DFT results

La2ZrO5 (Pnma); r2SCAN; unit cell volume (Z = 4): 501.4 Å³